1. 1.1-micrometre layer of Al3InP4 containing 1 × 10¹⁵ dopant atoms per cubic centimetre: PBEsol energy above the parent binary compounds 8.6 meV per atom